Within HSE06, Al1 Mg2 O6 V1 in No. 146 is found to have a calculated least direct gap of 3.55 eV and a calculated band gap with spin-orbit coupling of 3.45 eV.
Within HSE06, Cl3 Cs8 F3 O1 in No. 166 is found to have a calculated least direct gap of 3.05 eV and a calculated band gap with spin-orbit coupling of 2.99 eV.
Within HSE06, N4 P1 Pr1 Zn2 in No. 121 (remark: 4f levels left out) is found to have a calculated least direct gap of 3.58 eV.
Within HSE06, Ca1 Cs2 F2 H2 in No. 139 is found to have a calculated least direct gap of 4.57 eV and a calculated band gap with spin-orbit coupling of 4.57 eV.
Within HSE06, Br1 F4 Li1 U1 in No. 12 is found to have a calculated least direct gap of 3.25 eV.
Within HSE06, Co1 Nb1 Rb1 S3 in No. 11 is found to have a calculated least direct gap of 1.17 eV.
Within HSE06, Lu6 Np1 O12 in No. 148 is found to have a calculated least direct gap of 3.76 eV.
Within HSE06, Mg5 Sb3 in No. 8 is found to have a calculated least direct gap of 1.08 eV, a calculated band gap with spin-orbit coupling of 0.78 eV and a calculated least direct gap with spin-orbit coupling of 1.07 eV.